First-principles data

NbMoMn$_{3}$P$_{5}$ (Pmma, orthorhombic) | r2SCAN+rVV10 | cell volume V 275.8 Å³ | number of formula units Z 2
Ba6ScPbO2 (I4/mmm) | PET-OMat-S (machine-learned potential) | unit cell volume 700.3 Å³ | number of atoms in the cell 20 | volume per atom 35.02 Å³
SnGe$_{2}$Si$_{5}$ (R3m, rhombohedral) | DFT-LDA | volume of the unit cell (hexagonal axes) 518.1 Å³ | number of formula units Z 3
Pb2TiO5 (Pnma) | r2SCAN+rVV10 | unit cell volume (32 atoms) 457.0 Å³
In$_{6}$P$_{5}$As (Pm, monoclinic) | DFT (PBEsol) | unit cell volume (12 atoms) 310.0 Å³ | volume per atom 25.84 Å³
Fe$_{7}$Ni (R$\bar{3}$m, rhombohedral) | DFT (PBEsol) | volume of the conventional unit cell (hexagonal axes) 263.8 Å³ | number of atoms in the cell 24
Mn$_{6}$AlGe (P$\bar{6}$m2, hexagonal) | MACE-MPA-0 (machine-learned potential) (remark: not the ground state) | cell volume 95.90 Å³ | number of atoms in the cell 8
ZnAgIn$_{2}$Al$_{6}$ (Amm2, orthorhombic) | BEEF-vdW | cell volume 404.1 Å³ | number of atoms in the cell 20
Nb$_{4}$N$_{5}$ (I4/m, tetragonal) | DFT (PBE) | volume of the unit cell (Z = 2) 203.6 Å³
YTh$_{2}$SiN$_{5}$ (Pna2$_{1}$, orthorhombic) | r2SCAN meta-GGA | volume of the unit cell (Z = 4) 490.3 Å³ | volume per atom 13.62 Å³
RhNi$_{2}$Fe$_{3}$ (P3m1, trigonal) | PET-OMat-S (machine-learned potential) | conventional cell volume (6 atoms) 72.24 Å³ | volume per atom 12.04 Å³
CsRb$_{4}$Br$_{5}$ (I4/mmm, tetragonal) | PET-OMat-S (machine-learned potential) | unit cell volume 898.0 Å³ | number of atoms in the cell 20 | volume per atom 44.90 Å³
TiMoGe (P4/nmm, tetragonal) | r2SCAN+SOC | volume of the unit cell 92.52 Å³ | number of formula units Z 2 | volume per atom 15.42 Å³
Cu$_{8}$Al (I4/mmm, tetragonal) | DFT (PBEsol) | unit cell volume 208.9 Å³ | number of formula units Z 2
MgIn (Pm-3m) | MACE-MPA-0 (machine-learned potential) | conventional cell volume (Z = 1) 47.92 Å³ | volume per atom 23.96 Å³
Ge$_{2}$CO$_{6}$ (C2, monoclinic) | PBE+rVV10L | cell volume V 203.9 Å³ | number of formula units Z 2